Within DFT (LDA), Rh₂PtRu₃ (P3m1, No. 156) is found to have a volume of the conventional unit cell (6 atoms) of 80.93 Å³ and a volume per atom of 13.49 Å³.
Within MS-PBEl, NpSb (Fm3̄m, No. 225) is found to have a unit cell volume of 236.6 Å³, a number of formula units Z of 4 and a volume per atom of 29.58 Å³.
cubic BAs (F4̄3m, No. 216) was studied in DFT (LDA), where its volume of the unit cell (Z = 4) equals 105.9 Å³ and its volume per atom equals 13.23 Å³.
Within DFT (r2SCAN), W₁₄VTi (Cmmm, No. 65) is found to have a cell volume V (Z = 2) of 502.4 Å³ and a volume per atom of 15.70 Å³.
K2FeF4 (I4/mmm) was studied in r²SCAN+rVV10, where its unit cell volume equals 218.8 Å³ and its number of atoms in the cell equals 14.
GaSc₁₆Ge₇Se₃₂ (P4̄3m, No. 215) was studied in DFT-PBEsol, where its conventional cell volume (56 atoms) equals 1388 Å³.
LaSc2O2N (P-3m1) was studied in DFT (r2SCAN), where its unit-cell volume (Z = 1) equals 77.40 Å³ and its volume per atom equals 12.90 Å³.
CuPdTiHf (P4mm, No. 99) was studied in DFT-PBEsol, where its unit-cell volume equals 62.99 Å³ and its number of formula units Z equals 1.
AlPtNiTi (F4̄3m, No. 216) was studied in DFT (r2SCAN), where its unit-cell volume equals 222.5 Å³ and its number of formula units Z equals 4.
AlFeCo₂ (F4̄3m, No. 216) was studied in DFT (r2SCAN), where its volume of the unit cell equals 1452 Å³ and its number of formula units Z equals 32.
Within DFT-PBEsol, La₂AsPO₈ (I4̄, No. 82) is found to have a volume of the conventional unit cell (24 atoms) of 306.6 Å³.
Within DFT (LDA), AlPt₂Mg (P4/mmm, No. 123) is found to have a volume of the unit cell of 58.06 Å³ and a number of formula units Z of 1.
Within AM05, B2 RuAl (Pm-3m) is found to have a cell volume of 26.29 Å³ and a number of formula units Z of 1.
Within DFT-PBEsol, BaPbHgO2Br2 (Cm) is found to have a conventional cell volume (Z = 2) of 339.5 Å³.
Sc₅YN₆ (C2/m, No. 12) was studied in PET-OMat-S (machine-learned potential), where its volume of the unit cell equals 290.1 Å³, its number of formula units Z equals 2 and its volume per atom equals 12.09 Å³.
InGa3O6 (R3) was studied in SevenNet-l3i5 (machine-learned potential), where its unit cell volume (hexagonal axes) equals 324.3 Å³ and its number of formula units Z equals 3.
GaTi₃C (P4/mbm, No. 127) was studied in PET-OMAD-S (machine-learned potential) (remark: doubtful), where its unit cell volume (10 atoms) equals 139.6 Å³.
Within r²SCAN+rVV10, C6H12ClCuNO5 (Cc) is found to have a unit-cell volume of 879.8 Å³, a number of atoms in the cell of 104 and a volume per atom of 8.460 Å³.
CuNa₃Cl₆ (R3̄m, No. 166) was studied in r²SCAN+rVV10, where its cell volume V (hexagonal axes) equals 742.2 Å³ and its number of atoms in the cell equals 30.
Within rVV10, MoZr₂S₆ (C2/m, No. 12) is found to have a cell volume (Z = 2) of 388.2 Å³.
Within GFN1-xTB (tight binding), Ni₃RuSi₄ (Pm, No. 6) is found to have a unit cell volume (8 atoms) of 113.2 Å³.
Within r²SCAN+U, V₂InO₆ (P1̄, No. 2) is found to have a volume of the unit cell (Z = 2) of 206.1 Å³.
Within SG4, Zn₉Ca₂Sr (R3̄m, No. 166) is found to have a cell volume V (hexagonal axes, Z = 3) of 667.6 Å³.
K₂CmCl₅ (Pnma, No. 62) was studied in r²SCAN+rVV10, where its volume of the conventional unit cell (32 atoms) equals 849.0 Å³ and its volume per atom equals 26.53 Å³.